{"formula": "Rb3Ag", "sg": "C2/m", "case": "spin-orbit: if heavy", "xc": "isotropic Eliashberg theory in r2SCAN", "superconducting critical temperature T_c (isotropic Migdal–Eliashberg, r2SCAN, with any spin–orbit coupling correction) [K]": 0.0}